DFT results

Compound  Space group  Theory  Result
La6Ge2PSe3  C2/m  r2SCAN+rVV10  formation energy -1.84 eV/atom
Cu$_2$MgS$_4$Sb  I$\bar{4}$2m  r2SCAN  elastic constant (C11) 81.7 GPa; elastic constant (C12) 58.4 GPa; elastic constant (C13) 57.7 GPa; elastic constant (C33) 82.8 GPa; elastic constant (C44) 3.1 GPa; elastic constant (C66) 21.8 GPa